Within r2SCAN meta-GGA, monoclinic Zn$_{2}$Pd$_{3}$O$_{8}$ [C2/m, No. 12] is found to have a hull distance of 28 meV per atom, a cohesive energy E$_{c}$ of 3.75 eV/atom and a crystal density of 6.57 g/cm^3.
Within r²SCAN+rVV10, monoclinic Ca$_{6}$Ag$_{2}$NS [P2$_{1}$/c, No. 14] is found to have a hull distance of 92 meV per atom, a cohesive energy E$_{c}$ of 3.56 eV/atom and a crystal density of 3.25 g/cm^3.
Within r2SCAN meta-GGA, BaMgHF3 [Cmcm] is found to have a hull distance of 23 meV per atom, a cohesive energy E$_{c}$ of 4.57 eV/atom and a crystal density of 4.30 g/cm^3.
monoclinic SrHgRe$_{2}$O$_{8}$ [C2/m, No. 12] was studied in r²SCAN+rVV10, where its hull distance equals 93 meV per atom, its cohesive energy E$_{c}$ equals 5.38 eV/atom, its crystal density equals 4.96 g/cm^3 and its spin-orbit-corrected formation energy per atom equals -1.903 eV/atom.
Within r²SCAN+rVV10, Mg3HgBr8 [R-3m] is found to have a hull distance of 16 meV per atom, a cohesive energy E$_{c}$ of 2.91 eV/atom, a crystal density of 4.60 g/cm^3 and a spin-orbit-corrected formation energy per atom of -1.397 eV/atom.
monoclinic Cs$_{4}$Au$_{2}$HBr [P2/m, No. 10] was studied in r²SCAN+rVV10, where its hull distance equals 87 meV per atom, its cohesive energy E$_{c}$ equals 2.48 eV/atom, its crystal density equals 4.84 g/cm^3 and its spin-orbit-corrected formation energy per atom equals -0.630 eV/atom.
mullite-type Bi$_{2}$Ga$_{2}$Al$_{2}$O$_{9}$ was studied in r2SCAN meta-GGA, where its hull distance equals 0.0 meV per atom, its cohesive energy E$_{c}$ equals 5.12 eV/atom, its crystal density equals 6.75 g/cm^3 and its spin-orbit-corrected formation energy per atom equals -2.197 eV/atom.
Within r²SCAN+U, orthorhombic Y$_{3}$VO$_{6}$ [Cmc2$_{1}$, No. 36] is found to have a hull distance of 82 meV per atom and a crystal density of 5.21 g/cm^3.